Computed values

DFT (r2SCAN) predicts that AlO₆Y₃ [R-3, #148] has an E above hull of 59 meV/atom, a crystal binding energy relative to isolated atoms of 7.00 eV atom⁻¹ and a ρ of 4.96 g/cm^3. r2SCAN+U predicts that Ge₂NpO₈Rb₃ [C2/m, #12] has an E above hull of 39 meV/atom and a ρ of 5.24 g/cm^3. DFT (r2SCAN) gives Cu₂GdO₂Se₂Y [P4mm, #99] an E above hull of 7 meV/atom, a crystal binding energy relative to isolated atoms of 5.50 eV atom⁻¹ and a ρ of 7.07 g/cm^3. r2SCAN+rVV10 predicts that AmI₂O₈ [P2₁/c, #14] has an E above hull of 16 meV/atom, a crystal binding energy relative to isolated atoms of 3.64 eV atom⁻¹, a ρ of 6.06 g/cm^3 and a formation energy E_f calculated with spin–orbit coupling (SOC) of -1.099 eV atom⁻¹. DFT (r2SCAN) gives O₆Pu₂Tl [P-31m, #162] an E above hull of 230 meV/atom, a crystal binding energy relative to isolated atoms of 5.22 eV atom⁻¹, a ρ of 9.90 g/cm^3 and a formation energy E_f calculated with spin–orbit coupling (SOC) of -2.417 eV atom⁻¹. r2SCAN+rVV10 gives Ba5Sb3F [I4/mcm] an E above hull of 0.0 meV/atom, a crystal binding energy relative to isolated atoms of 4.08 eV atom⁻¹, a ρ of 5.23 g/cm^3 and a formation energy E_f calculated with spin–orbit coupling (SOC) of -1.815 eV atom⁻¹. r2SCAN+rVV10 predicts that RaSn5Br12 [C2/m] has an E above hull of 79 meV/atom, a crystal binding energy relative to isolated atoms of 3.08 eV atom⁻¹, a ρ of 4.66 g/cm^3 and a formation energy E_f calculated with spin–orbit coupling (SOC) of -1.022 eV atom⁻¹. DFT (r2SCAN) gives AlPu₃S₆ [Cmc2₁, #36] an E above hull of 0.0 meV/atom, a crystal binding energy relative to isolated atoms of 5.06 eV atom⁻¹, a ρ of 6.52 g/cm^3 and a formation energy E_f calculated with spin–orbit coupling (SOC) of -1.924 eV atom⁻¹. r2SCAN+rVV10 gives C₁₂H₁₂BIN₂O₃ [P-1, #2] an E above hull of 232 meV/atom, a crystal binding energy relative to isolated atoms of 5.03 eV atom⁻¹, a ρ of 1.93 g/cm^3 and a formation energy E_f calculated with spin–orbit coupling (SOC) of -0.307 eV atom⁻¹. r2SCAN+U predicts that Co₂O₂₄P₆Ti₃W [R3, #146] has an E above hull of 25 meV/atom and a ρ of 3.79 g/cm^3. DFT (r2SCAN) predicts that CaMo₂O₈Sr [I-4m2, #119] has an E above hull of 51 meV/atom, a crystal binding energy relative to isolated atoms of 5.87 eV atom⁻¹ and a ρ of 3.91 g/cm^3. r2SCAN+rVV10 predicts that Na4Y3USe8 [R-3m] has an E above hull of 6 meV/atom, a crystal binding energy relative to isolated atoms of 4.70 eV atom⁻¹, a ρ of 4.99 g/cm^3 and a formation energy E_f calculated with spin–orbit coupling (SOC) of -1.871 eV atom⁻¹. r2SCAN+rVV10 gives Ba₆Bi₃Sb [P2₁/c, #14] an E above hull of 89 meV/atom, a crystal binding energy relative to isolated atoms of 3.50 eV atom⁻¹, a ρ of 5.32 g/cm^3 and a formation energy E_f calculated with spin–orbit coupling (SOC) of -1.113 eV atom⁻¹. DFT (r2SCAN) gives AlO₄Sb [Pnc2, #30] an E above hull of 34 meV/atom, a crystal binding energy relative to isolated atoms of 5.20 eV atom⁻¹, a ρ of 5.84 g/cm^3 and a formation energy E_f calculated with spin–orbit coupling (SOC) of -2.273 eV atom⁻¹. r2SCAN+rVV10 gives CdCs₂S₄Zn₂ [C2/m, #12] an E above hull of 28 meV/atom, a crystal binding energy relative to isolated atoms of 3.18 eV atom⁻¹ and a ρ of 4.62 g/cm^3. r2SCAN+U gives Li₂MnO₈Sn₃ [R-3m, #166] an E above hull of 28 meV/atom, a ρ of 5.30 g/cm^3 and a formation energy E_f calculated with spin–orbit coupling (SOC) of -2.012 eV atom⁻¹. r2SCAN+rVV10 predicts that Hg3HfSe2Cl6 [P21/c] has an E above hull of 0.0 meV/atom, a crystal binding energy relative to isolated atoms of 3.13 eV atom⁻¹, a ρ of 5.94 g/cm^3 and a formation energy E_f calculated with spin–orbit coupling (SOC) of -1.281 eV atom⁻¹. Experimentally, Hg3HfSe2Cl6 (monoclinic) has a density of 5.88 g/cm³ (calculated from X-ray cell). r2SCAN+rVV10 predicts that Cl₉Cs₃Mg₂Pu [P-3m1, #164] has an E above hull of 21 meV/atom, a crystal binding energy relative to isolated atoms of 3.76 eV atom⁻¹, a ρ of 3.95 g/cm^3 and a formation energy E_f calculated with spin–orbit coupling (SOC) of -2.302 eV atom⁻¹. r2SCAN+rVV10 gives BrCl₆K₂Re [P1, #1] an E above hull of 128 meV/atom, a crystal binding energy relative to isolated atoms of 3.26 eV atom⁻¹, a ρ of 2.86 g/cm^3 and a formation energy E_f calculated with spin–orbit coupling (SOC) of -1.339 eV atom⁻¹. r2SCAN+rVV10 predicts that I₅In₃Sn [P2₁/c, #14] has an E above hull of 8 meV/atom, a crystal binding energy relative to isolated atoms of 2.59 eV atom⁻¹, a ρ of 5.42 g/cm^3 and a formation energy E_f calculated with spin–orbit coupling (SOC) of -0.497 eV atom⁻¹. r2SCAN+rVV10 predicts that AuCl₃Fr [I4/mmm, #139] has an E above hull of 0.0 meV/atom, a ρ of 5.88 g/cm^3 and a formation energy E_f calculated with spin–orbit coupling (SOC) of -1.300 eV atom⁻¹. r2SCAN+rVV10 predicts that Cs₄ErHo₃Se₈ [R-3m, #166] has an E above hull of 2 meV/atom and a ρ of 6.03 g/cm^3. r2SCAN+rVV10 predicts that C₂₀H₂₀N₁₀NiO₂S₄ [P-1, #2] has an E above hull of 144 meV/atom, a crystal binding energy relative to isolated atoms of 4.92 eV atom⁻¹ and a ρ of 1.79 g/cm^3. DFT (r2SCAN) predicts that Cl₂Cs₂N₂O₆Pb [I4₁/amd, #141] has an E above hull of 0.0 meV/atom, a crystal binding energy relative to isolated atoms of 3.73 eV atom⁻¹, a ρ of 4.14 g/cm^3 and a formation energy E_f calculated with spin–orbit coupling (SOC) of -1.140 eV atom⁻¹.